Simulation summary

r2SCAN+rVV10 predicts that RbKPb2Sb2 (space group P3m1, #156) has a unit-cell volume of 230.8 Å³, a number of formula units Z of 1 and a volume per atom of 38.47 Å³.
vdW-DF-cx gives SrCa3Te2S2 (space group Cmmm) a unit-cell volume of 453.5 Å³ and a number of formula units Z of 2.
DFT-r2SCAN predicts that Sr5O(AsO4)3 (space group P6_3/m, #176) has a unit-cell volume of 650.6 Å³, a number of formula units Z of 2 and a volume per atom of 15.49 Å³.
r2SCAN+rVV10 gives C6H16I4N2Pb (space group P2_1/c, #14) a unit-cell volume of 854.9 Å³ and a number of atoms in the cell of 58.